- La$_2$Te$_5$ (Cmcm): r²SCAN+rVV10 colour CIELAB (L*) 62, colour CIELAB (a*) 18, colour CIELAB (b*) -1, colour CIELAB (C*) 18
- InSnF7 (P21/c): r2SCAN meta-GGA energy above hull 0.0 meV/atom, cohesive energy 4.05 eV/atom, density 5.07 g/cm³, formation energy with spin-orbit coupling -2.733 eV/atom
- Ca3ZrO5 (P-1): r2SCAN meta-GGA magnetic moment 0.00 μB per atom
- MoRh2Al (P4/mmm): r²SCAN+rVV10+SOC formation energy -0.64 eV per atom
- Y$_5$HfP$_6$ (C2/m): r2SCAN meta-GGA elastic constant (C46) 21.1 GPa
- Sr$_2$PdSi$_2$ (C2/m): r2SCAN meta-GGA field gradient Vzz (Pd) 14.1 ×10²¹ V/m², field gradient's asymmetry (Pd) 0.03, quadrupole coupling size (Pd) 226 MHz, highest NQR line (Pd) 67.7 MHz
- Si (elemental silicon), Se$_{Si}$–Sb$_{Si}$ complex: HSE06 hybrid DFT (remark: shallow levels aren't counted) highest stable charge 2 e, lowest stable charge 0 e
- Sc4NSe3 (Cmmm): r2SCAN meta-GGA interband ε2 (0.5 eV) 33, interband ε2 (0.75 eV) 28, interband ε2 (1 eV) 18, interband ε2 (1.25 eV) 11, interband ε2 (1.5 eV) 11, interband ε2 (2 eV) 6.3
- CuS$_2$F (C222$_1$): r²SCAN with spin–orbit coupling (remark: The undoped crystal's own electrons and holes change the coefficient by 10 μV/K or more up to 10²¹ per cm³ at 300 K, up to 10²¹ at 600 K and up to 10²¹ at 900 K, and the second set's often at heavier doping and lower temperature too. Those values, of which some even have their sign reversed, hang on the overlap, and on giving electrons and holes the same relaxation time. r2SCAN can close a real gap. HSE06 gives these bands no gap) undoped conductivity over relaxation time (c, 300 K) 82 ×10¹⁸ per Ω m s, undoped conductivity over relaxation time (c, 600 K) 83 ×10¹⁸ per Ω m s, undoped conductivity over relaxation time (c, 900 K) 84 ×10¹⁸ per Ω m s
- SrAu$_2$Bi (Fm$\bar{3}$m): r²SCAN+rVV10 mean Bader charge (Sr) 1.39 e, mean Bader charge (Au) -0.79 e, mean Bader charge (Bi) 0.18 e
- ordered Mg$_{0.5}$Cd$_{0.5}$O (R$\bar{3}$m), Tb$_{Cd}$: r²SCAN with HSE06 band edges (remark: further charges may be stable; 4f levels left out) transition level above valence band (+1/0) 2.92 eV, transition level below conduction band (+1/0) 0.02 eV
- Mg$_2$ScO$_2$(BO$_3$) (Pbam): r2SCAN meta-GGA energy above hull 1 meV/atom, cohesive energy 6.26 eV/atom, density 3.40 g/cm³